{"compound": "ScPtGaGe", "space_group": "Cmc21", "method": "r²SCAN", "unscreened Drude plasma energy [eV]": 3.79, "minimum principal-axis bare plasma energy ħω_p,min [eV]": 3.52, "lowest volume plasmon energy Ep [eV]": 16.13, "solar absorptance of an opaque sample [%]": 45, "fraction of daylight transmitted by a 10-nm-thick film [%]": 22, "hyperbolic bandwidth [eV]": 0.00}
{"compound": "Pt6Ga8Al", "space_group": "R-3", "method": "r²SCAN", "unscreened Drude plasma energy [eV]": 5.20, "minimum principal-axis bare plasma energy ħω_p,min [eV]": 4.16, "lowest volume plasmon energy Ep [eV]": 15.64, "solar absorptance of an opaque sample [%]": 45, "fraction of daylight transmitted by a 10-nm-thick film [%]": 25, "hyperbolic bandwidth [eV]": 0.00}